crystal	space group	functional	result
Bi₂CuPd₁₀Zn	I4/mmm	r²SCAN	theoretical energy gap 0.00 eV
BGaP₂	Cm	r²SCAN	volume per atom 15.5 A^3/atom